Simulation summary

According to DFT (r2SCAN), Mg2ZnO3 [P-3m1] (at 600 K) has a single-grain lattice thermal conductivity κl (a axis, 100 nm grain) of 6.1 W/m·K, a phonon thermal conductivity in the b direction inside one 100 nm grain of 6.1 W/m·K and a lattice contribution to the thermal conductivity along c within one grain of size 100 nm of 3.0 W/m·K.
According to r²SCAN+U, Pt2PdCoO6 [Cmmm] (at 600 K) has a single-grain lattice thermal conductivity κl (a axis, 100 nm grain) of 5.9 W/m·K, a phonon thermal conductivity in the b direction inside one 100 nm grain of 5.5 W/m·K and a lattice contribution to the thermal conductivity along c within one grain of size 100 nm of 10 W/m·K.
At the DFT (r2SCAN) level, SnCr2Ag2S6 [C2/m] (at 300 K) shows a single-grain lattice thermal conductivity κl (a axis, 100 nm grain) of 3.8 W/m·K, a phonon thermal conductivity in the b direction inside one 100 nm grain of 3.3 W/m·K and a lattice contribution to the thermal conductivity along c within one grain of size 100 nm of 3.5 W/m·K.
According to DFT (r2SCAN), AlLaBaO4 [P212121] (at 300 K) has a single-grain lattice thermal conductivity κl (a axis, 100 nm grain) of 1.7 W/m·K, a phonon thermal conductivity in the b direction inside one 100 nm grain of 1.8 W/m·K and a lattice contribution to the thermal conductivity along c within one grain of size 100 nm of 1.7 W/m·K.
According to DFT (r2SCAN), SnP2O7 [P21/c] (at 300 K) has a single-grain lattice thermal conductivity κl (a axis, 100 nm grain) of 2.1 W/m·K, a phonon thermal conductivity in the b direction inside one 100 nm grain of 2.1 W/m·K and a lattice contribution to the thermal conductivity along c within one grain of size 100 nm of 2.1 W/m·K.
At the DFT (r2SCAN) level, farringtonite Mg3P2O8 (at 300 K) shows a single-grain lattice thermal conductivity κl (a axis, 100 nm grain) of 7.2 W/m·K, a phonon thermal conductivity in the b direction inside one 100 nm grain of 4.1 W/m·K and a lattice contribution to the thermal conductivity along c within one grain of size 100 nm of 6.2 W/m·K.
At the r²SCAN+rVV10 level, HfBa4S6 [R-3c] (at 300 K) shows a single-grain lattice thermal conductivity κl (a axis, 100 nm grain) of 1.1 W/m·K, a phonon thermal conductivity in the b direction inside one 100 nm grain of 1.1 W/m·K and a lattice contribution to the thermal conductivity along c within one grain of size 100 nm of 1.5 W/m·K.
According to DFT (r2SCAN), Be3P2 [P42/nmc] (at 300 K) has a single-grain lattice thermal conductivity κl (a axis, 100 nm grain) of 12 W/m·K, a phonon thermal conductivity in the b direction inside one 100 nm grain of 12 W/m·K and a lattice contribution to the thermal conductivity along c within one grain of size 100 nm of 8.6 W/m·K.
At the DFT (r2SCAN) level, NbTaZnO6 [P21212] (at 300 K) shows a single-grain lattice thermal conductivity κl (a axis, 100 nm grain) of 3.8 W/m·K, a phonon thermal conductivity in the b direction inside one 100 nm grain of 2.2 W/m·K and a lattice contribution to the thermal conductivity along c within one grain of size 100 nm of 2.5 W/m·K.
According to r²SCAN+U, Zr3FeF15 [R-3c] (at 600 K) has a single-grain lattice thermal conductivity κl (a axis, 100 nm grain) of 1.8 W/m·K, a phonon thermal conductivity in the b direction inside one 100 nm grain of 1.8 W/m·K and a lattice contribution to the thermal conductivity along c within one grain of size 100 nm of 2.5 W/m·K.
According to r²SCAN+U, VSb2O5 [Pnma] (at 600 K) has a single-grain lattice thermal conductivity κl (a axis, 100 nm grain) of 2.3 W/m·K, a phonon thermal conductivity in the b direction inside one 100 nm grain of 1.1 W/m·K and a lattice contribution to the thermal conductivity along c within one grain of size 100 nm of 0.63 W/m·K.
According to DFT (r2SCAN), α-CuNaPO4 (at 300 K) has a single-grain lattice thermal conductivity κl (a axis, 100 nm grain) of 1.7 W/m·K, a phonon thermal conductivity in the b direction inside one 100 nm grain of 1.1 W/m·K and a lattice contribution to the thermal conductivity along c within one grain of size 100 nm of 1.6 W/m·K.
At the DFT (r2SCAN) level, U2FeS5 [C2/c] (at 300 K) shows a single-grain lattice thermal conductivity κl (a axis, 100 nm grain) of 1.6 W/m·K, a phonon thermal conductivity in the b direction inside one 100 nm grain of 1.4 W/m·K and a lattice contribution to the thermal conductivity along c within one grain of size 100 nm of 1.9 W/m·K.
According to DFT (r2SCAN), RuAsP [Pmn21] (at 300 K) has a single-grain lattice thermal conductivity κl (a axis, 100 nm grain) of 20 W/m·K, a phonon thermal conductivity in the b direction inside one 100 nm grain of 15 W/m·K and a lattice contribution to the thermal conductivity along c within one grain of size 100 nm of 17 W/m·K.
At the DFT (r2SCAN) level, K4Hf5O12 [P-3m1] (at 600 K) shows a single-grain lattice thermal conductivity κl (a axis, 100 nm grain) of 2.2 W/m·K, a phonon thermal conductivity in the b direction inside one 100 nm grain of 2.2 W/m·K and a lattice contribution to the thermal conductivity along c within one grain of size 100 nm of 1.6 W/m·K.
According to r²SCAN+U, BaFe2Se4O12 [P2/c] (at 300 K) has a single-grain lattice thermal conductivity κl (a axis, 100 nm grain) of 1.1 W/m·K, a phonon thermal conductivity in the b direction inside one 100 nm grain of 1.5 W/m·K and a lattice contribution to the thermal conductivity along c within one grain of size 100 nm of 1.0 W/m·K.
According to DFT (r2SCAN), Sr3Al3N5 [P-1] (at 600 K) has a single-grain lattice thermal conductivity κl (a axis, 100 nm grain) of 2.2 W/m·K, a phonon thermal conductivity in the b direction inside one 100 nm grain of 2.1 W/m·K and a lattice contribution to the thermal conductivity along c within one grain of size 100 nm of 2.5 W/m·K.
At the DFT (r2SCAN) level, Cu2Mg7O9 [P-1] (at 600 K) shows a single-grain lattice thermal conductivity κl (a axis, 100 nm grain) of 5.4 W/m·K, a phonon thermal conductivity in the b direction inside one 100 nm grain of 4.2 W/m·K and a lattice contribution to the thermal conductivity along c within one grain of size 100 nm of 4.8 W/m·K.
At the r²SCAN+rVV10 level, Al2MgTe4 [I-4] (at 300 K) shows a single-grain lattice thermal conductivity κl (a axis, 100 nm grain) of 2.7 W/m·K, a phonon thermal conductivity in the b direction inside one 100 nm grain of 2.7 W/m·K and a lattice contribution to the thermal conductivity along c within one grain of size 100 nm of 3.4 W/m·K.
According to r²SCAN+U, BaCr2(P2O7)2 [P-1] (at 600 K) has a single-grain lattice thermal conductivity κl (a axis, 100 nm grain) of 2.2 W/m·K, a phonon thermal conductivity in the b direction inside one 100 nm grain of 2.1 W/m·K and a lattice contribution to the thermal conductivity along c within one grain of size 100 nm of 2.0 W/m·K.
According to r²SCAN+rVV10, ScKTeSe [R3m] (at 300 K) has a single-grain lattice thermal conductivity κl (a axis, 100 nm grain) of 3.4 W/m·K, a phonon thermal conductivity in the b direction inside one 100 nm grain of 3.4 W/m·K and a lattice contribution to the thermal conductivity along c within one grain of size 100 nm of 2.0 W/m·K.
At the r²SCAN+rVV10 level, Pt2CuF12 [P-1] (at 300 K) shows a single-grain lattice thermal conductivity κl (a axis, 100 nm grain) of 1.9 W/m·K, a phonon thermal conductivity in the b direction inside one 100 nm grain of 2.2 W/m·K and a lattice contribution to the thermal conductivity along c within one grain of size 100 nm of 1.1 W/m·K.
At the r²SCAN+U level, NiTeO4 [P21/c] (at 600 K) shows a single-grain lattice thermal conductivity κl (a axis, 100 nm grain) of 5.3 W/m·K, a phonon thermal conductivity in the b direction inside one 100 nm grain of 6.0 W/m·K and a lattice contribution to the thermal conductivity along c within one grain of size 100 nm of 8.0 W/m·K.
According to DFT (r2SCAN), Si [C2/m] (at 600 K) has a single-grain lattice thermal conductivity κl (a axis, 100 nm grain) of 8.6 W/m·K, a phonon thermal conductivity in the b direction inside one 100 nm grain of 19 W/m·K and a lattice contribution to the thermal conductivity along c within one grain of size 100 nm of 11 W/m·K.